Calculations on Ga₂Rh₂Sr (Fddd) with r2SCAN + SOC (remark: The undoped crystal's own electrons and holes change the coefficient by 10 μV/K or more up to 10¹⁹ per cm³ at 300 K, up to 10²⁰ at 600 K and up to 10²¹ at 900 K, and the second set's often at heavier doping and lower temperature too. Those values, of which some even have their sign reversed, hang on the gap, and on giving electrons and holes the same relaxation time. HSE06 gives these bands a gap of 0.05 eV) yield a thermoelectric power of the undoped crystal parallel to the c axis at 300 K of -126 μV K⁻¹, a thermoelectric power of the undoped crystal parallel to the c axis at 600 K of -97 μV K⁻¹ and a thermoelectric power of the undoped crystal parallel to the c axis at 900 K of -78 μV K⁻¹. Calculations on YLaO₂ (R-3m) with r2SCAN + SOC (remark: The undoped crystal's own electrons and holes change the coefficient by 10 μV/K or more up to 10²⁰ per cm³ at 300 K, up to 10²¹ at 600 K and up to 10²¹ at 900 K, and the second set's often at heavier doping and lower temperature too. Those values, of which some even have their sign reversed, hang on the overlap, and on giving electrons and holes the same relaxation time. r2SCAN can close a real gap. HSE06 gives these bands no gap) yield a Seebeck coefficient α at 300 K without doping of -13 μV K⁻¹, a Seebeck coefficient α at 600 K without doping of -18 μV K⁻¹ and a Seebeck coefficient α at 900 K without doping of -16 μV K⁻¹.